{"formula": "Y₂NbBe₄S", "sg": "P3m1, No. 156", "xc": "r2SCAN meta-GGA", "net magnetic moment [μB/formula unit]": 0.81}
{"formula": "Hf₅N₄", "sg": "P-3m1, No. 164", "xc": "r2SCAN meta-GGA", "net moment per formula unit [μB]": 0.00}
{"formula": "NiAs-type palladium monotelluride", "xc": "r2SCAN+rVV10", "total magnetic moment [μB/formula unit]": 0.00}
{"formula": "Cu3FeS4", "sg": "I-42m", "xc": "r2SCAN meta-GGA", "magnetic moment per formula unit [μB]": 3.03}